Task: estimate the r2SCAN result for a ScHf2Zr3N6(001) slab (#12) (top layer a half-occupied layer of ScHf2, then 3 N).
Answer: tensile surface stress averaged over directions -1.3 N/m

Task: estimate the r2SCAN result for a Co8Ge(301) slab (#139) (top layer Co8Ge, then Co8Ge).
Answer: tensile surface stress averaged over directions 3.4 N/m

Task: estimate the r2SCAN+U result for a BaCo2V2O8(112) slab (#142) (top layer a half-occupied layer of O, then O, a half-occupied layer of Ba2O2, V, Co, a half-occupied layer of O and O).
Answer: tensile surface stress averaged over directions 0.3 N/m

Task: estimate the r2SCAN+rVV10 result for a Ba5CrN5(110) slab (#12) (top layer N, then Ba and Ba).
Answer: tensile surface stress averaged over directions 0.3 N/m

Q: What does r2SCAN give for the (01-12) surface of CaMg2Ag2Sn2 (R-3m) (ending in half a plane of Ca over Ag)?
A: The tensile surface stress averaged over directions is -0.2 N/m.

Q: What does r2SCAN give for an YFe6Ga6(011) slab (#71) (top layer a half-occupied layer of Fe, then 2 Ga)?
A: The tensile surface stress averaged over directions is 1.1 N/m.

Task: estimate the r2SCAN result for the (102) surface of AgTaF6 (P42/mcm) (ending in F over F and F).
Answer: tensile surface stress averaged over directions 0.5 N/m

Q: What does r2SCAN give for a Sc2O2Te(001) slab (#139) (top layer a half-occupied layer of Te, then Sc)?
A: The tensile surface stress averaged over directions is 1.5 N/m.

Q: What does r2SCAN+rVV10 give for the (10-11) surface of Ba3V2Se8 (R-3m) (ending in half a plane of Ba over BaSe)?
A: The tensile surface stress averaged over directions is 0.2 N/m.

Q: What does r2SCAN give for a BaScPd2Ga2(0001) slab (#164) (top layer a half-occupied layer of Ba, then PdGa)?
A: The tensile surface stress averaged over directions is 0.4 N/m.

Task: estimate the r2SCAN+rVV10 result for the (0001) surface of La2Fe2I (P63/mmc) (ending in half a plane of I over La).
Answer: tensile surface stress averaged over directions 0.1 N/m

Q: What does r2SCAN give for a LaP2(010) slab (#9) (top layer P, then La)?
A: The tensile surface stress averaged over directions is 0.5 N/m.

Task: estimate the r2SCAN+rVV10 result for a SrRhSb(100) slab (#14) (top layer Sr, then Sb).
Answer: tensile surface stress averaged over directions 1.4 N/m

Q: What does r2SCAN give for an Ir3Si(110) slab (#140) (top layer a half-occupied layer of Ir, then Ir)?
A: The tensile surface stress averaged over directions is 1.6 N/m.

Task: estimate the r2SCAN result for the (100) surface of RuRhZnSn (F-43m) (ending in half a plane of RuRh over ZnSn).
Answer: tensile surface stress averaged over directions 1.4 N/m

Q: What does r2SCAN give for a CrRhSnO6(110) slab (#102) (top layer 3 O, then Cr2Rh2Sn2O6)?
A: The tensile surface stress averaged over directions is 1.2 N/m.